Within r²SCAN+rVV10, Hg2As3Br in C2/c (at 600 K) is found to have a phonon frequency below which 50% of the heat is carried of 24 cm-1 and a phonon frequency below which 90% of the heat is carried of 170 cm-1.

Within r²SCAN, Y3Ge5 in Fdd2 (at 600 K) is found to have a phonon frequency below which 50% of the heat is carried of 38 cm-1 and a phonon frequency below which 90% of the heat is carried of 139 cm-1.

Within r²SCAN+U, Ba3Nb2MoO9 in P-3m1 (at 600 K) is found to have a phonon frequency below which 50% of the heat is carried of 73 cm-1 and a phonon frequency below which 90% of the heat is carried of 261 cm-1.

Ce3AgSiS7 in P6_3, #173 (T = 300 K) was studied in r²SCAN, where its phonon frequency below which 50% of the heat is carried equals 42 cm-1 and its phonon frequency below which 90% of the heat is carried equals 95 cm-1.